{"compound": "AlCaLa2", "space_group": "P4/mmm", "method": "DFT (r2SCAN)", "remark": "doubtful: two programs disagree under PBEsol", "Drude ħω_p (rms average over x, y and z) [eV]": 2.658, "Drude plasma energy ħω_p along the c axis [eV]": 2.519}
{"compound": "AgCa3Sr", "space_group": "Pm-3m", "method": "DFT (r2SCAN)", "Drude ħω_p (rms average over x, y and z) [eV]": 3.423, "direction-averaged resistivity scaling figure of merit (ρ0λ) [10⁻¹⁶ Ω m²]": 20.83}
{"compound": "SrAl4", "space_group": "I4/mmm", "method": "DFT (PBEsol)", "Drude ħω_p (rms average over x, y and z) [eV]": 5.896, "free-carrier plasma energy in the ab plane [eV]": 5.073, "Drude plasma energy ħω_p along the c axis [eV]": 7.267, "direction-averaged resistivity scaling figure of merit (ρ0λ) [10⁻¹⁶ Ω m²]": 11.94, "ρλ figure of merit for basal-plane transport [10⁻¹⁶ Ω m²]": 15.87, "bulk resistivity × MFP, c direction [10⁻¹⁶ Ω m²]": 7.978}